First-principles data

crystal  symmetry  case  experiment  theory  result
RhPt2Sb  Cmmm  -  -  HSE06  calculated E_gap 0.00 eV
iron cobaltite (Co2FeO4)  Imma  (110) slab, top layer half a plane of Co, then CoFeO4, from the bulk band edges  -  r2SCAN+U  surface IP 5.09 eV
V4NiCuO12  C2  -  -  r2SCAN+U  11 component of the elastic stiffness tensor in Voigt notation 137 GPa; 12 component of the elastic stiffness tensor in Voigt notation 58.9 GPa; 13 component of the elastic stiffness tensor in Voigt notation 52.3 GPa; 22 component of the elastic stiffness tensor in Voigt notation 103 GPa; 23 component of the elastic stiffness tensor in Voigt notation 46.7 GPa; 33 component of the elastic stiffness tensor in Voigt notation 117 GPa
Bi2PrO4Cl  P4/mmm  T = 300 K  -  r2SCAN  frequency at 50% cumulative lattice thermal conductivity for 100 nm grains 70 cm^-1; frequency at 90% cumulative lattice thermal conductivity for 100 nm grains 320 cm^-1
CdTlLiTe2  C2/m  -  -  r2SCAN+rVV10  mean atoms-in-molecules (AIM) basin volume for Li 4.0 Å^3; mean atoms-in-molecules (AIM) basin volume for Tl 33.8 Å^3; mean atoms-in-molecules (AIM) basin volume for Cd 23.4 Å^3; mean atoms-in-molecules (AIM) basin volume for Te 46.0 Å^3
MgZnO2  Pmc21  -  -  r2SCAN  √⟨u_a²⟩ of Mg at 298 K 0.077 Å; rms displacement of Mg along the b axis at 298 K 0.079 Å; Mg c-axis RMS displacement at 298 K 0.084 Å; √⟨u_a²⟩ of Zn at 298 K 0.082 Å; rms displacement of Zn along the b axis at 298 K 0.080 Å; Zn c-axis RMS displacement at 298 K 0.084 Å
Ca8Ag2Au  C2/m  -  -  r2SCAN  visible light transmittance of a 10 nm film 56 %; width of the hyperbolic region 0.00 eV; mean imaginary part of the interband dielectric function from 800 to 2500 nm 33
GaAgSiTe4  I-4  -  -  r2SCAN+rVV10  magnetic moment 0.00 μ_B/atom
Cr5FrTe8  C2/m  -  -  HSE06  calculated energy gap for one spin direction 1.47 eV
Mn5Si3-type pentavanadium trisilicide  -  (10-10) slab, top layer Si, then V  -  r2SCAN  work function Φ 4.78 eV
AgY2S  Cmcm  -  -  r2SCAN  Fermi-level DOS projected onto Y 4d orbitals (per eV per Y atom) 0.74; Fermi-level DOS projected onto Ag 4d orbitals (per eV per Ag atom) 0.054; Fermi-level DOS projected onto S 3p orbitals (per eV per S atom) 0.059
Na2MoO4  Fd-3m  -  optical gap 4.57 eV (absorption edge from [F(R)hv]^2 plot, UV-Vis diffuse reflectance)  r2SCAN  calculated direct band gap 4.88 eV
scandium niobate (ScNbO4)  P21212  -  -  r2SCAN  density 4.78 g/cm3; signed distance to the hull of all other phases (positive above) 54 meV/atom; cohesive energy 6.94 eV atom⁻¹
FeB4  Pnnm  (100) surface, ending in half a plane of B over B  -  r2SCAN  surface energy per unit area 2.30 J/m²
ZnAg2Mg6  Immm  -  -  r2SCAN  average Mg Bader charge 1.34 e; average Ag Bader charge -2.68 e; average Zn Bader charge -2.70 e
Ga2CoHf  Cmcm  -  -  HSE06  calculated E_gap 0.00 eV